1. FeCoGa (P-3m1, #164): r2SCAN hull distance 75 meV per atom, cohesive energy per atom 4.21 eV/atom, density of states at the Fermi energy 0.44 per eV per atom, band value of the electronic specific heat coefficient 3.15 mJ/(mol K²), ρ 8.54 g/cm^3
2. Cu5S2Cl2 (C2/m): r2SCAN hull distance 8 meV per atom, cohesive energy per atom 3.52 eV/atom, density of states at the Fermi energy 0.41 per eV per atom, band value of the electronic specific heat coefficient 8.64 mJ/(mol K²), ρ 4.89 g/cm^3